orthorhombic C4H10AuO2PSe2 (Iba2)
functional: r2SCAN+rVV10
3p orbital population per P atom (occupied states): 1.5
normalized first moment of the occupied P 3p projected density of states about the VBM: -6.66 eV
2p orbital population per O atom (occupied states): 4.4
normalized first moment of the occupied O 2p projected density of states about the VBM: -6.03 eV
4p orbital population per Se atom (occupied states): 4.5
normalized first moment of the occupied Se 4p projected density of states about the VBM: -3.10 eV

NaErWMoO8 (I-4)
functional: r²SCAN
electric field gradient Vzz at Mo: 12.1 ×10²¹ V/m²
ηQ(Mo): 0.00
magnitude of CQ(Mo): 6.42 MHz
max. NQR freq. (Mo): 1.93 MHz

RbAuBr3 (C2/m), electrons
functional: HSE06+SOC
Seebeck coefficient (1e+18 cm⁻³ doping, 300 K): -456 μV/K
Seebeck coefficient (1e+19 cm⁻³ doping, 300 K): -258 μV/K
Seebeck coefficient (1e+20 cm⁻³ doping, 300 K): -71 μV/K
Seebeck coefficient (1e+21 cm⁻³ doping, 300 K): -22 μV/K

La4GeTe3 (I4/mmm)
functional: HSE06
calculated band gap including spin-orbit coupling: 0.00 eV

triclinic CuZnW2O8 (P1)
functional: r²SCAN
C24: -9.0 GPa
C25: -23.8 GPa
C26: -30.1 GPa
C34: -26.3 GPa
C35: -32.9 GPa
C36: -18.3 GPa

tetragonal ordered Cd0.75Zn0.25Se (I-42m)
functional: MACE-MPA-0 (machine-learned potential)
largest normal-mode wavenumber at the simulation cell's Brillouin-zone center: 185.4 cm-1

rhombohedral Pd3S2 (R32)
functional: r²SCAN
volume-normalized absorption cross section of a small nanosphere in water (400–700 nm): 25 μm²/μm³
volume-normalized absorption cross section of a small nanosphere in water (700–1350 nm): 4.8 μm²/μm³

grossite CaAl4O7, vacant O site, at (0, 0.47, 0.25), Wyckoff 4e, for the growth condition that minimizes the defect's E_f
functional: r2SCAN with HSE06 band edges
remark: further charges may be stable
E_form (EF at midgap): 0.29 eV

triclinic Lu4Zr3O12 (P-1), absolute temperature 600 K
functional: r²SCAN
frequency at 50% cumulative lattice thermal conductivity: 53 cm-1
frequency at 90% cumulative lattice thermal conductivity: 190 cm-1

triclinic SrP2Se6 (P-1)
functional: r²SCAN
density: 4.15 g cm⁻³
formation energy with respect to competing phases: 118 meV/atom
crystal binding energy relative to isolated atoms: 3.18 eV/atom

tetragonal Ti2Ni2GeSb (I-42d)
functional: r²SCAN
volume-normalized absorption cross section of a small nanosphere in water (400–700 nm): 8.0 μm²/μm³
volume-normalized absorption cross section of a small nanosphere in water (700–1350 nm): 1.3 μm²/μm³

hexagonal YAgSi (P-62m)
functional: HSE06+SOC
relaxation-time-normalized electrical conductivity of the undoped crystal parallel to the a axis at 300 K: 17 ×10¹⁸ per Ω m s
relaxation-time-normalized electrical conductivity of the undoped crystal parallel to the a axis at 600 K: 20 ×10¹⁸ per Ω m s
relaxation-time-normalized electrical conductivity of the undoped crystal parallel to the a axis at 900 K: 24 ×10¹⁸ per Ω m s
σc/τ (undoped, 300 K): 60 ×10¹⁸ per Ω m s
σc/τ (undoped, 600 K): 67 ×10¹⁸ per Ω m s
σc/τ (undoped, 900 K): 76 ×10¹⁸ per Ω m s